First-principles data

We ran r²SCAN on Al2Si2O7 [C2/m] and found that its cell volume V is 215.2 Å³ and its number of formula units Z is 2.